Q: What does r2SCAN+rVV10 with HSE06 band edges give for I41/a HfGeO4(001) on Fm-3m SrPo(100)?
A: The valence band offset ΔEv (positive if lower in SrPo) is -4.50 eV and the conduction band offset ΔEc (positive if lower in SrPo) is 0.250 eV.

Q: What does r2SCAN+rVV10 give for a-Al0.67La0.33OxNy (N/(N+O) = 0.38) (remark: a learned potential made the glass; this method failed its lab check; its conductivities tend to be low)?
A: The kAF (T = 600 K) is 1.03 W/m·K.